Simulation summary

ErGeNbO6 in P312; PET-OMat, quasi-harmonic to first order, on a structure that the potential relaxed and DFT didn't; axial thermal expansivity (1/c)(dc/dT) at 300 K from an ML potential: 11.3 10⁻⁶/K
Fe$_3$Sb$_2$S$_4$ in No. 14; DFT-PBE; shear modulus of elasticity: 84 GPa; E: 202 GPa
cubic BAs in F-43m, +1.6% uniaxial strain along [001]; MACE-MPA-0 (machine-learned potential); total energy per atom referenced to zero strain: 1.655 meV per atom; σ (uniaxial, tension positive): 2.424 GPa
K$_2$MgH$_4$ in No. 139; r2SCANh; theoretical E$_g$^dir: 5.00 eV; ρ: 1.63 g/cm³; decomposition energy (negative if stable): -6 meV per atom
BaMnBeP$_2$ in No. 131; DFT-r2SCAN; net magnetic moment μ: 0.00 μ_B/atom
KCoO$_2$ in No. 67, +3% biaxial strain in the (001) plane, other dimensions held; DFT (LDA) (remark: doubtful); reciprocal of the direction-averaged inverse hole effective mass: 9.194 m_e
Lu$_3$PdPt$_2$Sn$_3$ in No. 189; DFT-r2SCAN; mean atomic volume: 20.8 A^3/atom
Na2TaNbO6 in R3, start: r²SCAN; G0W0 from r2SCAN; minimum direct G0W0 band gap (r2SCAN starting point): 6.57 eV; energy difference between the lowest direct and fundamental quasiparticle gaps (G₀W₀, r²SCAN starting point): 0.00 eV